Calculated properties

Pr₂FeCoSi₆ (Amm2, No. 38); DFT (r2SCAN); cell volume 330.0 Å³; number of formula units Z 2; volume per atom 16.50 Å³
BAlNAs (Pmc2₁, No. 26); MACE-MPA-0 (machine-learned potential); cell volume (Z = 2) 104.9 Å³
ZrSn₂S₅Se (Cm, No. 8); DFT (LDA); cell volume 403.5 Å³; number of atoms in the cell 18
Magnéli phase Ti₄O₇; LAK; cell volume (22 atoms) 238.0 Å³
TiCrSi₃C₅ (P3m1, No. 156); DFT (r2SCAN); cell volume (Z = 1) 111.0 Å³
rock salt ScN (Fm3̄m, No. 225); PW91; cell volume (Z = 4) 91.74 Å³
Sr₂MgZn₂ (Immm, No. 71); DFT (r2SCAN); cell volume 288.8 Å³; number of atoms in the cell 10; volume per atom 28.88 Å³
TlBaO₂Br (P4mm, No. 99); r2SCANh; cell volume 120.4 Å³; number of atoms in the cell 5
Ag₂₄RhP₇Te₃₂ (P1, No. 1); r2SCAN+rVV10; cell volume 1841 Å³; number of formula units Z 1
Li₆SiSb (P4/mmm, No. 123); DFT (r2SCAN); cell volume (8 atoms) 128.2 Å³
MnI₂ (C2/m, No. 12); rev-vdW-DF2; cell volume (Z = 2) 195.9 Å³; volume per atom 32.65 Å³
Mg₂HgZnTe₂Se₂ (Pmm2, No. 25); DFT (PBEsol); cell volume 231.2 Å³; number of formula units Z 1
In₂SeMoO₈ (Cmmm, No. 65); MACE-MPA-0 (machine-learned potential); cell volume (Z = 2) 304.4 Å³
MgSc2SnN4 (I-42m); DFT (LDA); cell volume 220.0 Å³; number of atoms in the cell 16
LiTb₆Mg₂₂ (R3m, No. 160); DFT (r2SCAN); cell volume (hexagonal axes, Z = 3) 2145 Å³; volume per atom 24.66 Å³
LuCo3 (R-3m); vdW-DF-cx; cell volume (hexagonal axes, Z = 9) 484.6 Å³
Na₃TeF (Pm3̄m, No. 221); r2SCAN+D4; cell volume (5 atoms) 100.8 Å³; volume per atom 20.16 Å³
ordered Hf₀.₅Ti₁.₅N (Amm2, No. 38); PET-OMat-S (machine-learned potential); cell volume (12 atoms) 158.9 Å³
NaLiB₂Cl₈ (Amm2, No. 38); DFT (PBEsol); cell volume (24 atoms) 554.8 Å³
AgRuO3 (R-3); DFT (r2SCAN); cell volume (hexagonal axes, 30 atoms) 381.0 Å³
TiWMo2Se4Te4 (Cm); vdW-DF2; cell volume 645.3 Å³; number of atoms in the cell 24
Cd₁₅PbGe₈Si₈P₃₂ (P4̄, No. 81); r2SCANh; cell volume (64 atoms) 1405 Å³
HfCoGe2Si2 (R3m); DFT (r2SCAN); cell volume (hexagonal axes, 18 atoms) 290.2 Å³
Ir₄As₄Te₃Se (R3, No. 146); DFT (r2SCAN); cell volume (hexagonal axes) 698.4 Å³; number of formula units Z 3
ordered Cs₁.₅K₁.₅Sb (R3̄m, No. 166); DFT (r2SCAN); cell volume (hexagonal axes) 1391 Å³; number of atoms in the cell 24
antifluorite Mg₂Sn; PW91; cell volume 318.5 Å³; number of formula units Z 4
ScGaCO (R3̄m, No. 166); SevenNet-0 (machine-learned potential); cell volume (hexagonal axes) 291.1 Å³; number of atoms in the cell 24
TlAuO (Cmme, No. 67); revPBE; cell volume 304.3 Å³; number of atoms in the cell 12; volume per atom 25.36 Å³
V₂MoSi₂ (P4/mbm, No. 127); DFT (r2SCAN); cell volume 134.0 Å³; number of atoms in the cell 10; volume per atom 13.40 Å³
Ti₄CN (I4̄m2, No. 119); AM05; cell volume (Z = 2) 152.4 Å³
Be2P2O7 (Pmn21); DFT (r2SCAN); cell volume (22 atoms) 260.5 Å³
Ca₄LaV₃O₁₃ (P3̄, No. 147); r2SCAN+U; cell volume (42 atoms) 589.3 Å³